Formula, Space group, Theory, Remark, Result
CO2 (carbon dioxide), "Pbcn, #60", CHGNet 0.3.0+D3(BJ) (machine-learned potential), -, unit cell volume (12 atoms) 190.6 Å³
Ca3PbF8, "P4/mmm, #123", DFT-r2SCAN, -, cell volume 172.1 Å³; number of atoms in the cell 12; volume per atom 14.34 Å³
Ba2MnO4, "I4/mmm, #139", DFT-r2SCAN, not the ground state, cell volume V (Z = 2) 204.8 Å³; volume per atom 14.63 Å³
AgCuAs2S2, "Pmn2_1, #31", DFT-PBE, -, volume of the conventional unit cell (12 atoms) 262.8 Å³
ZrSe2I2, "C2/m, #12", DFT (LDA), -, unit cell volume 619.1 Å³; number of atoms in the cell 20; volume per atom 30.95 Å³
Ba6SnPb2Ge3, "C2, #5", PET-OMat-S (machine-learned potential), -, unit cell volume 919.8 Å³; number of atoms in the cell 24
C13H14N4O3S, "P-1, #2", r²SCAN+rVV10, -, unit cell volume (70 atoms) 668.5 Å³; volume per atom 9.550 Å³
Ca3Fe2PbO9, "P-3m1, #164", DFT-PBEsol, -, volume of the conventional unit cell 187.4 Å³; number of formula units Z 1
MgReS4, "Cmmm, #65", PET-OMat-S (machine-learned potential), -, unit-cell volume 247.7 Å³; number of atoms in the cell 12; volume per atom 20.64 Å³
cubic barium titanate, -, DFT-PBEsol, -, cell volume (Z = 1) 63.25 Å³
Sc4FeCo3, "I4/mmm, #139", DFT-r2SCAN, -, volume of the unit cell (16 atoms) 237.6 Å³
MnPt5Ni6, "Cmmm, #65", DFT-r2SCAN, doubtful, unit cell volume (Z = 2) 311.8 Å³
Hf2MnRu3, "R-3m, #166", DFT-PBEsol, -, "volume of the unit cell (hexagonal axes, Z = 3) 277.6 Å³"
CaMgSi, F-43m, PET-MAD-S 1.6+D3(BJ) (machine-learned potential), -, unit cell volume (12 atoms) 300.7 Å³
KLiFeO2, "Cccm, #66", PBE+U, -, volume of the conventional unit cell 553.2 Å³; number of formula units Z 8
FeCo2Au4, "R-3m, #166", EAM (force field), -, unit-cell volume (hexagonal axes) 306.2 Å³; number of atoms in the cell 21